Ni3In with Cu on 4 of 18 Ni sites and Zn on 2 of 6 In sites; r2SCAN meta-GGA; volume change on forming from the elements: -9.90 %; heat of formation: -0.0572 eV/atom; energy above competing phases: 0.059 eV/atom
PdSb with 2 of 10 Pd atoms replaced by Ag; r2SCAN meta-GGA; volume change on forming from the elements: -9.33 %; heat of formation: -0.3306 eV/atom; energy above competing phases: 0.0357 eV/atom